Computed values

crystal & symmetry & method & remark & result \\
\hline
ordered In$_{0.5}$Al$_{0.5}$O & R-3m & r2SCAN + spin-orbit coupling & The undoped crystal's own electrons and holes change the coefficient by 10 μV/K or more up to 10¹⁸ per cm³ at 300 K, up to 10¹⁹ at 600 K and up to 10¹⁹ at 900 K, and the second set's often at heavier doping and lower temperature too. Those values hang on the gap, and on giving electrons and holes the same relaxation time. r2SCAN usually makes a gap too narrow. HSE06 gives these bands a gap of 0.38 eV & intrinsic electrical conductivity in the a direction divided by the relaxation time at 300 K 0.18 ×10¹⁸ per Ω m s; intrinsic electrical conductivity in the a direction divided by the relaxation time at 600 K 3.8 ×10¹⁸ per Ω m s; intrinsic electrical conductivity in the a direction divided by the relaxation time at 900 K 12 ×10¹⁸ per Ω m s; conductivity-to-relaxation-time ratio (undoped, c direction, 300 K) 0.0079 ×10¹⁸ per Ω m s; conductivity-to-relaxation-time ratio (undoped, c direction, 600 K) 0.15 ×10¹⁸ per Ω m s; conductivity-to-relaxation-time ratio (undoped, c direction, 900 K) 0.46 ×10¹⁸ per Ω m s \\
Ba$_3$Si$_4$P$_6$ & P2$_1$/m & HSE06 + spin-orbit coupling & - & intrinsic conductivity normalised by the relaxation time τ at 600 K 0.00012 ×10¹⁸ per Ω m s; intrinsic conductivity normalised by the relaxation time τ at 900 K 0.0076 ×10¹⁸ per Ω m s \\
Ag$_2$As$_3$ & C2/m & r2SCAN + spin-orbit coupling & The undoped crystal's own electrons and holes change the coefficient by 10 μV/K or more up to 10¹⁹ per cm³ at 600 K and up to 10²⁰ at 900 K, and the second set's often at heavier doping and lower temperature too. Those values, of which some even have their sign reversed, hang on the gap, and on giving electrons and holes the same relaxation time. r2SCAN usually makes a gap too narrow. HSE06 gives these bands a gap of 0.75 eV & intrinsic conductivity normalised by the scattering time τ along the axis of highest σ at 300 K 0.0025 ×10¹⁸ per Ω m s; intrinsic conductivity normalised by the scattering time τ along the axis of highest σ at 600 K 0.40 ×10¹⁸ per Ω m s; intrinsic conductivity normalised by the scattering time τ along the axis of highest σ at 900 K 2.8 ×10¹⁸ per Ω m s; σ$_2$/τ (undoped, 300 K) 0.0017 ×10¹⁸ per Ω m s; σ$_2$/τ (undoped, 600 K) 0.26 ×10¹⁸ per Ω m s; σ$_2$/τ (undoped, 900 K) 1.6 ×10¹⁸ per Ω m s \\
La$_2$ReO$_5$ & I4/m & r2SCAN + spin-orbit coupling & The undoped crystal's own electrons and holes change the coefficient by 10 μV/K or more up to 10¹⁹ per cm³ at 900 K, and the second set's often at heavier doping and lower temperature too. Those values hang on the gap, and on giving electrons and holes the same relaxation time. r2SCAN usually makes a gap too narrow. HSE06 gives these bands a gap of 1.98 eV & intrinsic conductivity normalised by the relaxation time τ at 600 K 0.00018 ×10¹⁸ per Ω m s; intrinsic conductivity normalised by the relaxation time τ at 900 K 0.0096 ×10¹⁸ per Ω m s \\